{"formula": "zinc-blende GaSb", "sg": "F-43m", "xc": "PET-MAD-S 1.6 (machine-learned potential)", "cell volume [Å³]": 231.3, "number of formula units Z": 4}
{"formula": "rhombohedral Cu₃Co₂Mo₃", "sg": "R32, #155", "xc": "DFT-PBEsol", "cell volume (hexagonal axes, Z = 3) [Å³]": 308.0}
{"formula": "FeNi", "sg": "Pm-3m", "xc": "EAM (force field)", "cell volume [Å³]": 23.13, "number of formula units Z": 1}
{"formula": "SnCdP₂ chalcopyrite", "xc": "DFT-PBE", "cell volume (Z = 4) [Å³]": 419.0}
{"formula": "hexagonal TiSe", "sg": "P6̄m2, #187", "xc": "MS1", "cell volume (Z = 1) [Å³]": 34.17, "volume per atom [Å³]": 17.09}
{"formula": "triclinic Sn₂Ga₇Sc₂₃O₄₈", "sg": "P1, #1", "xc": "DFT-HSE06", "cell volume [Å³]": 924.8, "number of atoms in the cell": 80, "volume per atom [Å³]": 11.56}
{"formula": "tetragonal CuBaSF", "sg": "P4/nmm, #129", "xc": "DFT-HSE06", "cell volume [Å³]": 153.5, "number of atoms in the cell": 8, "volume per atom [Å³]": 19.19}
{"formula": "tetragonal Bi₃In₄Sb", "sg": "I4mm, #107", "xc": "DFT-PBEsol", "cell volume (Z = 2) [Å³]": 461.6}
{"formula": "monoclinic V₂W₂Si₃Ge", "sg": "Pm, #6", "xc": "r2SCAN+SOC", "cell volume [Å³]": 114.1, "number of formula units Z": 1}
{"formula": "tetragonal NiMn₂", "sg": "I4/mmm, #139", "xc": "DFT-r2SCAN", "cell volume [Å³]": 78.48, "number of atoms in the cell": 6}
{"formula": "monoclinic Au₆RbCsSe₄", "sg": "Cm, #8", "xc": "DFT-r2SCAN", "cell volume (24 atoms) [Å³]": 618.3}
{"formula": "orthorhombic W₃Lu₂O₁₂", "sg": "Pbcn, #60", "xc": "DFT-r2SCAN", "cell volume (Z = 4) [Å³]": 1373}
{"formula": "monoclinic CuSrBaO₃", "sg": "C2/c, #15", "xc": "DFT-PBEsol", "remark": "doubtful: it relaxed to a cell whose proportions differ from the given one's by over 8%", "cell volume [Å³]": 371.2, "number of formula units Z": 4}
{"formula": "trigonal ZrHf₂SiC₄", "sg": "P3m1, #156", "xc": "PET-OMat-S (machine-learned potential)", "cell volume [Å³]": 118.1, "number of formula units Z": 1}
{"formula": "hexagonal MoSTe", "sg": "P6₃mc, #186", "xc": "PBE+D3(BJ)", "cell volume [Å³]": 121.6, "number of atoms in the cell": 6}
{"formula": "orthorhombic Sn₂Pt", "sg": "Pnnm, #58", "xc": "DFT-r2SCAN", "cell volume (Z = 2) [Å³]": 141.3}